Calculated properties

Within r2SCAN, Ba2NiRhZn6 in R-3m, #166 is found to have a states at the Fermi level of 0.40 per eV per atom.